DFT results

compound & space group & system & method & remark & result \\
\hline
rhombohedral lanthanum nickel manganite & - & calculated at 600 K & r2SCAN+U & - & lattice thermal conductivity (a) 1.4 W/(m K); lattice thermal conductivity (b) 1.4 W/(m K); lattice thermal conductivity (c) 1.6 W/(m K) \\
HgAgCl4 & P2_1/c, No. 14 & calculated at 300 K & r2SCAN+rVV10 & - & lattice thermal conductivity 1.0 W/(m K); isotopically pure lattice thermal conductivity 1.1 W/(m K); lattice thermal conductivity in 100 nm grains 0.96 W/(m K); lattice thermal diffusivity 0.68 mm²/s; isochoric heat capacity 1.55 MJ/(m³ K); heat capacity weighted anharmonic linewidth percent of frequency 6.2 \\
VTaCu6S8 & P-4m2, No. 115 & calculated at 600 K & r²SCAN & - & lattice thermal conductivity (a) 2.4 W/(m K); lattice thermal conductivity (b) 2.4 W/(m K); lattice thermal conductivity (c) 2.5 W/(m K) \\
BaCo2Si2O7 & C2/c & at 600 K & r2SCAN+U & - & lattice thermal conductivity 1.2 W/(m K); isotopically pure lattice thermal conductivity 1.2 W/(m K); lattice thermal conductivity in 100 nm grains 1.1 W/(m K); lattice thermal diffusivity 0.42 mm²/s; isochoric heat capacity 2.78 MJ/(m³ K); heat capacity weighted anharmonic linewidth percent of frequency 6.8 \\
PdSnF6 & P-31c & at 300 K & r²SCAN & - & lattice thermal conductivity (a) 3.5 W/(m K); lattice thermal conductivity (b) 3.5 W/(m K); lattice thermal conductivity (c) 5.5 W/(m K) \\
MoCa2F8 & C2/m, No. 12 & calculated at 300 K & r2SCAN+U & - & lattice thermal conductivity 2.9 W/(m K); isotopically pure lattice thermal conductivity 2.9 W/(m K); lattice thermal conductivity in 100 nm grains 2.4 W/(m K); lattice thermal diffusivity 1.2 mm²/s; isochoric heat capacity 2.38 MJ/(m³ K); heat capacity weighted anharmonic linewidth percent of frequency 5.4 \\
orthorhombic tungsten semicarbide & - & calculated at 600 K & r²SCAN & metallic, and in good metals electrons carry most of the heat; by r2SCAN, their part is 22 W/(m K) at 300 K; the lattice part leaves out scattering by electrons, so may be too high & lattice thermal conductivity 8.2 W/(m K); isotopically pure lattice thermal conductivity 8.6 W/(m K); lattice thermal conductivity in 100 nm grains 6.2 W/(m K); lattice thermal diffusivity 2.7 mm²/s; isochoric heat capacity 3.09 MJ/(m³ K); heat capacity weighted anharmonic linewidth percent of frequency 0.55 \\
MnGeSe3 & R-3 & at 300 K & r2SCAN+rVV10 & metallic, and in good metals electrons carry most of the heat; the lattice part leaves out scattering by electrons, so may be too high & lattice thermal conductivity (a) 5.0 W/(m K); lattice thermal conductivity (b) 5.0 W/(m K); lattice thermal conductivity (c) 1.0 W/(m K) \\